- La5YTe6 (C2/m): r2SCAN+rVV10 (remark: metallic, and in good metals electrons carry most of the heat) Pugh's ratio B/G 2.59, longitudinal wave velocity 3.79 km/s, transverse wave speed cT 1.91 km/s, Debye velocity 2.15 km/s, T_Debye 199 K, minimum lattice thermal conductivity 0.41 W/(m K)
- Ti3MnRh2 (P4/mmm): r2SCAN (remark: metallic, and in good metals electrons carry most of the heat) Pugh's ratio B/G 2.80, longitudinal wave velocity 6.16 km/s, transverse wave speed cT 3.03 km/s, Debye velocity 3.40 km/s, T_Debye 419 K, minimum lattice thermal conductivity 1.2 W/(m K)